Calculated properties

Within derived from r²SCAN and from harmonic phonons (PBEsol), N1 Ta1 (space group I4₁md) is found to have a volumetric heat capacity at 298 K (PBEsol, harmonic approximation) of 2.86 MJ/(m³·K).